Q: What does LAK give for SrIrCoSi<sub>2</sub> [I-4m2]?
A: The conventional cell volume (Z = 2) is 174.5 Å³ and the volume per atom is 17.45 Å³.

Q: What does DFT (r2SCAN) give for LaNiAl [C2/m]?
A: The conventional cell volume is 250.5 Å³ and the number of formula units Z is 4.

Q: What does optB88-vdW give for Ga3AlSbAs3 [P3m1]?
A: The volume of the conventional unit cell (8 atoms) is 204.3 Å³.

Task: estimate the DFT (r2SCAN) result for CoSbO4 [C2/c].
Answer: cell volume V 292.7 Å³ and number of atoms in the cell 24

Q: What does vdW-DF-cx give for Fe<sub>6</sub>GaGe [Fm-3m]?
A: The volume of the unit cell (32 atoms) is 373.5 Å³ and the volume per atom is 11.67 Å³.

Q: What does DFT-PBEsol give for wurtzite AlSb?
A: The unit cell volume (4 atoms) is 116.5 Å³.

Q: What does r2SCAN+rVV10 give for Al2SnSi3O11 [P1]?
A: The cell volume is 224.1 Å³ and the number of atoms in the cell is 17.

Task: estimate the DFT (r2SCAN) result for Ni<sub>4</sub>Zn<sub>3</sub>Te [P4/nmm].
Answer: unit cell volume (Z = 2) 228.2 Å³ and volume per atom 14.26 Å³

Q: What does DFT-PBEsol give for In<sub>2</sub>STe<sub>2</sub> [Imm2]?
A: The conventional cell volume is 317.2 Å³, the number of formula units Z is 2 and the volume per atom is 31.72 Å³.

Q: What does DFT (r2SCAN) give for Sc2TeSe [P1]?
A: The unit cell volume (16 atoms) is 369.6 Å³.

Task: estimate the BEEF-vdW result for SnGeSSe<sub>3</sub> [P3m1].
Answer: unit cell volume 319.6 Å³ and number of atoms in the cell 12

Task: estimate the DFT (r2SCAN) result for Ta5Pd2 [I4/mmm].
Answer: conventional cell volume (Z = 2) 239.9 Å³ and volume per atom 17.14 Å³